Computed values

Rb4HICl2 (Cmmm) was studied in DFT-PBEsol, where its unit-cell volume equals 573.8 Å³ and its number of formula units Z equals 2.
Y5Pt3 (I4/mcm) was studied in DFT-r2SCAN, where its unit-cell volume (32 atoms) equals 777.0 Å³.
Within DFT-r2SCAN, V2Au3 (P4/nmm) (remark: doubtful) is found to have a unit-cell volume (Z = 2) of 161.7 Å³ and a volume per atom of 16.17 Å³.
Mg2ZnAs2 (P3m1) was studied in DFT-PBEsol, where its unit-cell volume (Z = 1) equals 99.00 Å³ and its volume per atom equals 19.80 Å³.